| formula | space group | method | result |
|---|---|---|---|
| Y2Ni4InGe3 | P-4m2 | r²SCAN | unit cell volume 165.2 Å³; number of formula units Z 1; volume per atom 16.52 Å³ |
| Cu3AuH | Pm-3m | r²SCAN | unit cell volume 54.70 Å³; number of atoms in the cell 5 |
| Y2ZnAl | P4/mmm | optB88-vdW | unit cell volume 91.86 Å³; number of formula units Z 1; volume per atom 22.96 Å³ |
| Al<sub>3</sub>NiPt | P3m1 | GGA-PBEsol | unit cell volume (5 atoms) 74.02 Å³ |